Computed values

With r²SCAN, we obtain for Ti2CrSi6 (space group C222) a hull distance of 62 meV per atom, a cohesive energy of 4.93 eV per atom, a DOS at EF of 0.33 per eV per atom, a band-structure Sommerfeld coefficient γ_band of 7.02 mJ/(mol K²) and a density of 4.43 g cm⁻³.
Calculations on Ga₇CuLa₂ (space group P4̄m2) with r²SCAN yield a hull distance of 16 meV per atom, a cohesive energy of 3.74 eV per atom, a DOS at EF of 0.18 per eV per atom, a band-structure Sommerfeld coefficient γ_band of 4.2 mJ/(mol K²) and a density of 7.01 g cm⁻³.
With r²SCAN, we obtain for SnNi₁₄Sb (space group P4/mmm) a hull distance of 50 meV per atom, a cohesive energy of 4.45 eV per atom, a DOS at EF of 0.95 per eV per atom, a band-structure Sommerfeld coefficient γ_band of 35.8 mJ/(mol K²), a density of 9.51 g cm⁻³ and a DFT+SOC formation energy of -0.015 eV per atom.
With r²SCAN, we obtain for Hf3Mn4Ge4 (space group Immm) a hull distance of 71 meV per atom, a cohesive energy of 4.79 eV per atom, a DOS at EF of 0.43 per eV per atom, a band-structure Sommerfeld coefficient γ_band of 11.1 mJ/(mol K²), a density of 9.74 g cm⁻³ and a DFT+SOC formation energy of -0.473 eV per atom.